According to r2SCAN meta-GGA, NbZn$_{15}$Sn$_{16}$As$_{24}$N$_{8}$ (#1) has a density of 5.80 g/cm³, an energy above competing phases of 149 meV/atom, a cohesive energy of 3.05 eV/atom and a states at Fermi level of 0.07 per eV per atom.

At the r2SCAN+rVV10 level, Ca$_{3}$Ga$_{2}$Si$_{3}$O$_{12}$ garnet shows a density of 4.17 g/cm³, an energy above competing phases of -34 meV/atom and a cohesive energy of 6.13 eV/atom.

At the r2SCAN meta-GGA level, Fe2P3O10Cl (Pc) shows a density of 2.74 g/cm³, an energy above competing phases of 11 meV/atom and a cohesive energy of 5.14 eV/atom.

According to r2SCAN meta-GGA, Mg2ScWO6 (C2/m) has a density of 5.620 g/cm³, a mean distance to the nearest neighbour of 1.981 Å, a lattice constant a of 9.234 Å, a lattice constant b of 5.586 Å, a lattice constant c of 5.146 Å and a β of the conventional cell of 123.8 °.

At the r2SCAN meta-GGA level, Ba5Cr5O14 (P-3m1) shows a density of 5.71 g/cm³, an energy above competing phases of -11 meV/atom and a cohesive energy of 5.52 eV/atom.

According to r2SCAN meta-GGA, NbRh (#11) has a density of 10.28 g/cm³, a mean distance to the nearest neighbour of 2.617 Å, a lattice constant a of 2.822 Å, a lattice constant b of 4.602 Å, a lattice constant c of 4.902 Å and a β of the conventional cell of 96.30 °.

At the r2SCAN+rVV10 level, melt-quenched amorphous SiO$_{2}$–Al$_{2}$O$_{3}$–B$_{2}$O$_{3}$–P$_{2}$O$_{5}$ (76.5 mol% SiO$_{2}$, 12.3 mol% Al$_{2}$O$_{3}$, 7.4 mol% B$_{2}$O$_{3}$, 3.7 mol% P$_{2}$O$_{5}$) (remark: a learned potential made the glass) shows a density of 2.29 g/cm³.

At the r2SCAN+rVV10 level, SrCuBiAs (#129) shows a density of 7.26 g/cm³.

According to r2SCAN meta-GGA, Mg$_{3}$S$_{4}$ (#164) has a density of 2.55 g/cm³, an energy above competing phases of 74 meV/atom and a cohesive energy of 3.78 eV/atom.

At the r2SCAN+rVV10 level, GeScSbTe$_{4}$ (#8) shows a density of 5.777 g/cm³, a mean distance to the nearest neighbour of 2.881 Å, a lattice constant a of 28.84 Å, a lattice constant b of 4.143 Å, a lattice constant c of 7.241 Å and a β of the conventional cell of 94.90 °.

At the r2SCAN meta-GGA level, Sc$_{5}$Ge$_{2}$S$_{3}$ (#139) shows a density of 4.05 g/cm³, an energy above competing phases of 24 meV/atom, a cohesive energy of 5.33 eV/atom and a states at Fermi level of 0.30 per eV per atom.

According to r2SCAN meta-GGA, Mn$_{3}$Ga$_{4}$Ge$_{2}$ (#5) has a density of 7.22 g/cm³, an energy above competing phases of 131 meV/atom, a cohesive energy of 3.23 eV/atom and a states at Fermi level of 0.43 per eV per atom.

At the r2SCAN meta-GGA level, Ta$_{3}$B$_{2}$ (#127) shows a density of 14.92 g/cm³, an energy above competing phases of -32 meV/atom, a cohesive energy of 7.99 eV/atom and a states at Fermi level of 0.24 per eV per atom. Measurements on it find a density of 14.92 g/cm³ (tetragonal, theoretical density).

According to r2SCAN meta-GGA, AgBiSF$_{2}$ (#63) (remark: elastically unstable) has a density of 6.52 g/cm³.

According to r2SCAN meta-GGA, W2Ga2Al2Si (C2/m) has a density of 9.51 g/cm³, an energy above competing phases of 116 meV/atom, a cohesive energy of 4.84 eV/atom and a states at Fermi level of 0.05 per eV per atom.

According to r2SCAN meta-GGA, Sr$_{3}$Sn$_{2}$Si$_{2}$ (#71) has a density of 4.44 g/cm³.